Simulation summary

Compound	Symmetry	Case	Theory	Remark	Formation energy (EF = Eg/2) [eV]
O1-nickel dioxide	-	interstitial H atom (H_i), host decomposition products as atomic reservoirs	r²SCAN+rVV10 with HSE06 band edges	further charges may be stable	-0.04
orthorhombic Ba2AgSi3	Fddd, orthorhombic	Ba vacancy (VBa), 16g (0.12, 0.12, 0.0), in the defect's most favourable growth limit	r²SCAN with HSE06 band edges	-	1.77
tetragonal Li2CN2 (lithium cyanamide)	I4/mmm, tetragonal	native Li interstitial (Li_i), at the defect's most favorable μ limit	r²SCAN with HSE06 band edges	further charges may be stable	0.14
rhombohedral Ba3Al(BO3)3	R-3, rhombohedral	Si-for-Al substitution (SiAl), 3b site (0, 0, 0.5), under growth conditions most favorable to the defect	r²SCAN with HSE06 band edges	-	1.02